HSE gives Mg₂B₂C (space group No. 12) (remark: doubtful: the cell and its end members may not have kept one structure) an energy of mixing from Mg2C3 and Mg2B3 in the C2/m structure of -110.2 meV/atom.